Calculated properties

Ti5S2 (space group C2/c) was studied in DFT (r2SCAN), where its shortest Ti–S bond length equals 2.37 Å.

Within r2SCAN+rVV10, FrLuCuS3 (space group Cmcm, No. 63) is found to have a shortest Cu–S bond length of 2.28 Å, a shortest Lu–S bond length of 2.65 Å and a shortest Fr–S bond length of 3.61 Å.